Computed values

Calculations on YSc2Rh (space group Pnma) (gap: HSE06, wavelength: 365, period: 100, width: 30, height: 150) with PBEsol, with independent particles yield a film's refractive index n at 365 nm of 2.47 and a film's extinction coefficient k at 365 nm of 2.78.